Simulation summary

At the DFT-r2SCAN level, RuCo3Ag (R3m, no. 160) shows a D_calc of 9.895 g/cm³, an avg. NN distance rNN of 2.524 Å, a cell parameter a of 2.637 Å, a unit cell dimension c of 32.24 Å and a ⟨d⟩ from the Ru site to its 12 NNs of 2.616 Å.

At the DFT-r2SCAN level, Mn2Zn (I4/mmm, no. 139) shows a D_calc of 6.80 g/cm³, a cohesive energy of 2.74 eV per atom and an electronic density of states at the Fermi level N(EF) of 0.629 per eV per atom.

According to DFT-r2SCAN, AgMg2F6 (C2/m, no. 12) has a D_calc of 4.11 g/cm³, a formation energy with respect to competing phases of 63 meV per atom and a cohesive energy of 4.22 eV per atom.

According to DFT-r2SCAN, Cs3BSe3 (R-3c, no. 167) has a D_calc of 3.66 g/cm³, a formation energy with respect to competing phases of 40 meV per atom and a cohesive energy of 3.35 eV per atom.

According to DFT-r2SCAN, Y4GeSe3 (P2/c, no. 13) has a D_calc of 5.640 g/cm³, an avg. NN distance rNN of 2.843 Å, a cell parameter a of 7.115 Å, a cell parameter along the b axis of 8.219 Å, a unit cell dimension c of 7.105 Å and a ∠(a, c) of the conventional cell of 109.5 deg.

According to DFT-r2SCAN, Cs2Pb2(CO3)TeF2 (P-6m2, no. 187) has a D_calc of 5.83 g/cm³, a formation energy with respect to competing phases of 29 meV per atom and a cohesive energy of 4.26 eV per atom.

At the r2SCAN+rVV10 level, As31Sb26Se18S25 glass (remark: a learned potential made the glass) shows a material density of 4.589 g/cm³, an elastic modulus (E) of 22.380 GPa, a mean coordination number (MCN) of 2.623, an avg. bond length of 2.520 Å and a formation energy relative to the pure elements of -0.071 eV per atom.

According to DFT-r2SCAN, Mg5Sb4 (Cmce, no. 64) has a D_calc of 4.52 g/cm³.

At the DFT-r2SCAN level, glassy Zr67Ti33 (remark: a learned potential made the glass; some cells are partly ordered) shows a material density of 5.99 g/cm³.

At the DFT-r2SCAN level, NbWB (Cmcm, no. 63) shows a D_calc of 12.33 g/cm³, a formation energy with respect to competing phases of 18 meV per atom, a cohesive energy of 7.42 eV per atom and an electronic density of states at the Fermi level N(EF) of 0.30 per eV per atom.

At the DFT-r2SCAN level, BaBiO2(NO3) (Cm) shows a D_calc of 5.50 g/cm³.

According to DFT-PBEsol, Ni3ZnGe2 (P6/mmm) has a D_calc of 7.83 g/cm³, a formation energy with respect to competing phases of 24 meV per atom and an electronic density of states at the Fermi level N(EF) of 0.59 per eV per atom.